Calculated properties

Ba2 Mg1 Rh1 (No. 160) | MACE-MPA-0 (machine-learned potential) | lowest zone-center optical phonon frequency (negative if imaginary) 50.54 cm⁻¹
Ir5 Ni1 (No. 187) | GGA-PBEsol | lowest zone-center optical phonon frequency (negative if imaginary) 55.82 cm⁻¹ | ρph(300 K) in the ab plane 11.17 μΩ cm | 300 K lattice-scattering resistivity along c 15.35 μΩ cm | electron-phonon interaction constant lambda 0.406 | electron MFP at room temperature 4.962 nm
Ca1 Mg1 S1 Se1 (No. 38), under uniaxial strain of -2.4% in the [010] direction | r²SCAN | lowest zone-center optical phonon frequency (negative if imaginary) -118.5 cm⁻¹
As2 Cd1 Mg1 P2 Sn2 (No. 1) | r²SCAN | lowest zone-center optical phonon frequency (negative if imaginary) 61.45 cm⁻¹
Co4Ni3 (I4/mmm) | EAM (force field) | lowest zone-center optical phonon frequency (negative if imaginary) 91.82 cm⁻¹
Ag2ScBO4 (I-4), +3.6% shear strain between [100] and [001] | GGA-PBEsol | lowest zone-center optical phonon frequency (negative if imaginary) 58.43 cm⁻¹ | relative permittivity εr (electronic contribution, averaged over directions) 5.253 | static refractive index n(0) averaged over directions 2.292
cubic Mn2FeGa | GGA-PBEsol (remark: doubtful) | lowest zone-center optical phonon frequency (negative if imaginary) 196.8 cm⁻¹
Li2 Mg1 O2 Se2 Sr2 (No. 139) | MACE-MPA-0+D3(BJ) (machine-learned potential) | lowest zone-center optical phonon frequency (negative if imaginary) 93.14 cm⁻¹
ordered CdS0.75Te0.25 (No. 156) | GGA-PBEsol | lowest zone-center optical phonon frequency (negative if imaginary) 24.57 cm⁻¹ | isotropic average of the lattice thermal conductivity tensor at room temperature 3.583 W/(m·K) | κL,c(300 K) 2.329 W/(m·K) | mean κ_lat of the monoisotopic crystal at room temperature 3.665 W/(m·K)
Cu2 Fe1 Ga4 (No. 139), biaxial ε∥ = -1%, (100) plane | MACE-MPA-0 (machine-learned potential) | lowest zone-center optical phonon frequency (negative if imaginary) 34.34 cm⁻¹
Ba2 O3 Sc1 (No. 71) | r²SCAN | lowest zone-center optical phonon frequency (negative if imaginary) 84.53 cm⁻¹
YAuSe2 (R-3m) | LDA | lowest zone-center optical phonon frequency (negative if imaginary) 40.55 cm⁻¹
Mg1 Se7 Zn6 (No. 160) | PET-OMat-S (machine-learned potential) | lowest zone-center optical phonon frequency (negative if imaginary) 26.09 cm⁻¹ | isotropic average of the lattice thermal conductivity tensor at room temperature 11.00 W/(m·K) | lattice thermal conductivity perpendicular to the c axis at room temperature 11.36 W/(m·K) | κL,c(300 K) 10.29 W/(m·K) | mean κ_lat of the monoisotopic crystal at room temperature 11.49 W/(m·K)
barium dioxide (BaO2) (No. 71) | r²SCAN | lowest zone-center optical phonon frequency (negative if imaginary) 94.55 cm⁻¹ | relative permittivity εr (electronic contribution, averaged over directions) 3.208 | static refractive index n(0) averaged over directions 1.791; vs expt.: BaO2 (I4/mmm): refractive index = 1.775 (at 589 nm, middle principal value)
Au2 Ba1 Sn2 (No. 139) | r²SCAN | lowest zone-center optical phonon frequency (negative if imaginary) 42.52 cm⁻¹
YTi2InC (P4/mmm) | r²SCAN | lowest zone-center optical phonon frequency (negative if imaginary) 80.33 cm⁻¹
ilmenite-type lithium metaniobate, biaxial ε∥ = -2%, (11-20) plane | CHGNet 0.3.0 (machine-learned potential) | lowest zone-center optical phonon frequency (negative if imaginary) 124.8 cm⁻¹
omega-phase titanium, under uniaxial strain of -0.75% in the [0001] direction | HSE | lowest zone-center optical phonon frequency (negative if imaginary) 116.5 cm⁻¹
4H-metallic silver (No. 194) | GGA-PBEsol | lowest zone-center optical phonon frequency (negative if imaginary) 53.23 cm⁻¹
TiIrPtAu (Pmmm) | HSE | lowest zone-center optical phonon frequency (negative if imaginary) 63.98 cm⁻¹
Ga2 Ta3 Zr1 (No. 42) | PET-OMat-S (machine-learned potential) | lowest zone-center optical phonon frequency (negative if imaginary) 61.02 cm⁻¹
Al1 Ga1 In1 Sb3 (No. 8), ε = +3% along [001], all other strain components zero | HSE | lowest zone-center optical phonon frequency (negative if imaginary) 53.50 cm⁻¹
MnCu2Al (Fm-3m), on the lattice of MnNi2Al | GGA-PBEsol | lowest zone-center optical phonon frequency (negative if imaginary) 181.0 cm⁻¹
Al4 Cd1 P4 Te1 (No. 160), under uniaxial strain of -2% in the [11-20] direction | r²SCAN | lowest zone-center optical phonon frequency (negative if imaginary) 30.81 cm⁻¹